Simulation summary

We ran LDA on MgCo (space group P4/mmm) and found that its N(E) within ~0.2 eV of EF is 1.548 states/eV per atom, its mean Fermi velocity ⟨vF⟩ is 2.381 10⁵ m/s, its spin polarisation of the electronic states near the Fermi level is -75.79 % and its largest on-site spin moment is 1.065 μ_B.